Simulation summary

crystal	space group	method	result
tetragonal intermetallic Na<sub>4</sub>HgCd<sub>2</sub>Zn	P-4m2, No. 115	r2SCAN meta-GGA	cell volume V (8 atoms) 181.8 Å³
tetragonal intermetallic ScTiIrGa	P4mm, No. 99	vdW-DF	cell volume (Z = 1) 69.86 Å³
trigonal AsGa<sub>5</sub>InSb<sub>5</sub>	P3m1, No. 156	B1WC	unit cell volume 335.3 Å³; number of formula units Z 1; volume per atom 27.94 Å³
rhombohedral lithium aluminum tin oxide LiAlSn<sub>2</sub>O<sub>6</sub>	R3, No. 146	rigid-ion Morse (force field)	volume of the unit cell (hexagonal axes) 317.8 Å³; number of atoms in the cell 30
rhombohedral GeInTe<sub>2</sub>	R-3m, No. 166	DFT (PBEsol)	unit cell volume (hexagonal axes) 328.7 Å³; number of atoms in the cell 12
orthorhombic intermetallic V<sub>2</sub>Ru<sub>2</sub>Co<sub>3</sub>Pt	Fmmm, No. 69	r2SCAN meta-GGA	cell volume (32 atoms) 391.8 Å³
tetragonal intermetallic Y<sub>6</sub>Sc<sub>2</sub>Ag	P4<sub>2</sub>/mnm, No. 136	r2SCAN meta-GGA	unit cell volume 532.4 Å³; number of formula units Z 2
tetragonal CoCs<sub>5</sub>O<sub>2</sub>S	P4/mmm, No. 123	PET-OMat-S (machine-learned potential)	unit-cell volume (Z = 1) 333.6 Å³
orthorhombic sodium protactinium selenide Na<sub>3</sub>PaSe<sub>4</sub>	Cmmm, No. 65	r²SCAN+rVV10	cell volume (16 atoms) 406.7 Å³
RuMoN2	P3m1	DFT (PBE)	unit-cell volume 47.81 Å³; number of atoms in the cell 4
rhombohedral AgBrClNa	R3m, No. 160	RPBE	unit cell volume (hexagonal axes, Z = 3) 317.9 Å³; volume per atom 26.49 Å³
tetragonal C<sub>4</sub>FeHgN<sub>4</sub>S<sub>4</sub>	I-4, No. 82	r2SCAN meta-GGA	unit cell volume (28 atoms) 556.7 Å³
Mg2CdZn2Se5	I-4m2	r2SCAN meta-GGA	conventional cell volume (20 atoms) 505.2 Å³
trigonal AsNOPa<sub>2</sub>	P3m1, No. 156	r2SCAN meta-GGA	unit cell volume (Z = 1) 89.20 Å³
rhombohedral indium sulfide In<sub>2</sub>S<sub>3</sub>	R-3m, No. 166	HSE06+D3	unit cell volume (hexagonal axes, Z = 3) 321.6 Å³
rhombohedral ordered Ga<sub>0.25</sub>Al<sub>1.75</sub>O<sub>3</sub>	R-3, No. 148	r²SCAN+rVV10	volume of the conventional unit cell (hexagonal axes, 120 atoms) 1032 Å³